First-principles data

formula & symmetry & case & expt. & method & result \\
\hline
LaO$_{3}$ & Cmcm, no. 63 & - & - & r²SCAN & elastic tensor component C$_{44}$ 56.2 GPa; elastic tensor component C$_{55}$ 65.4 GPa; elastic tensor component C$_{66}$ 12.0 GPa \\
Nb$_{0.5}$V$_{0.5}$B$_{2}$ & P6/mmm, no. 191 & substitutionally disordered alloy & - & r²SCAN & mean atomic volume 9 Å^3/atom \\
Ta-Cr-Ru compound Ta$_{5}$Cr$_{4}$Ru & P4/mmm, no. 123 & - & - & r²SCAN & mean imaginary dielectric constant ε₂ due to interband transitions at wavelengths of 800 to 2500 nm 39 \\
FO$_{11}$V$_{6}$ & C2, no. 5 & - & - & r2SCAN+U & mean atomic volume 10 Å^3/atom \\
Al$_{3}$BC$_{3}$ & P6$_{3}$/mmc, no. 194 & - & Al3BC3 (phase not stated): density 2.58 g/cm³ (ceramic) & r²SCAN & E above hull 6 meV/atom; atomisation energy per atom 5.90 eV per atom; volumetric mass density 2.67 g/cm^3 \\
CuRu2(P2O7)2 & P-1 & - & - & r²SCAN & mean Bader effective charge Q$_{B}$ of Cu 0.88 e; mean Bader effective charge Q$_{B}$ of Ru 1.86 e; mean Bader effective charge Q$_{B}$ of P 3.88 e; mean Bader effective charge Q$_{B}$ of O -1.44 e \\
LaOF(101) [P4/nmm]/AlNbO$_{4}$(001) [C2/m] interface & - & - & - & r2SCAN+rVV10 with HSE06 band edges & VBO (LaOF − AlNbO$_{4}$) 1.11 eV; CBO (LaOF − AlNbO$_{4}$) 2.39 eV \\
SrCaZnAs$_{2}$ (strontium calcium zinc arsenide) & Cmc2$_{1}$, no. 36 & conduction electrons & - & HSE06 with spin–orbit coupling & Seebeck coefficient S at T = 300 K and doping concentration 1e+18 cm⁻³ -388 μV K⁻¹; Seebeck coefficient S at T = 300 K and doping concentration 1e+19 cm⁻³ -200 μV K⁻¹; Seebeck coefficient S at T = 300 K and doping concentration 1e+20 cm⁻³ -69 μV K⁻¹ \\